With r2SCAN, we obtain for Ga₂Zn₂Sr₃ in C2/m, #12 a ratio of absorption cross-section to particle volume for a small sphere suspended in water at wavelengths of 400 to 700 nm of 29 μm²/μm³ and a ratio of absorption cross-section to particle volume for a small sphere suspended in water at wavelengths of 700 to 1350 nm of 7.4 μm²/μm³.
With r2SCAN, we obtain for Zn₃Ag₆La₂ in P-62m, #189 a ratio of absorption cross-section to particle volume for a small sphere suspended in water at wavelengths of 400 to 700 nm of 25 μm²/μm³ and a ratio of absorption cross-section to particle volume for a small sphere suspended in water at wavelengths of 700 to 1350 nm of 4.1 μm²/μm³.
With r2SCAN, we obtain for Ru₆NiTa₅ in Immm, #71 a ratio of absorption cross-section to particle volume for a small sphere suspended in water at wavelengths of 400 to 700 nm of 6.9 μm²/μm³ and a ratio of absorption cross-section to particle volume for a small sphere suspended in water at wavelengths of 700 to 1350 nm of 2.9 μm²/μm³.
Calculations on Co₃Y in R-3m, #166 with r2SCAN yield a ratio of absorption cross-section to particle volume for a small sphere suspended in water at wavelengths of 400 to 700 nm of 14 μm²/μm³ and a ratio of absorption cross-section to particle volume for a small sphere suspended in water at wavelengths of 700 to 1350 nm of 4.4 μm²/μm³.
With r2SCAN, we obtain for Sc3WC3 in Cmcm a ratio of absorption cross-section to particle volume for a small sphere suspended in water at wavelengths of 400 to 700 nm of 16 μm²/μm³ and a ratio of absorption cross-section to particle volume for a small sphere suspended in water at wavelengths of 700 to 1350 nm of 5.8 μm²/μm³.
With r2SCAN, we obtain for Au₂Pt₁₅La₂ in R-3m, #166 a ratio of absorption cross-section to particle volume for a small sphere suspended in water at wavelengths of 400 to 700 nm of 14 μm²/μm³ and a ratio of absorption cross-section to particle volume for a small sphere suspended in water at wavelengths of 700 to 1350 nm of 4.2 μm²/μm³.
Calculations on ReTm₂C₂ in Pnma, #62 with r2SCAN yield a ratio of absorption cross-section to particle volume for a small sphere suspended in water at wavelengths of 400 to 700 nm of 14 μm²/μm³ and a ratio of absorption cross-section to particle volume for a small sphere suspended in water at wavelengths of 700 to 1350 nm of 6.6 μm²/μm³.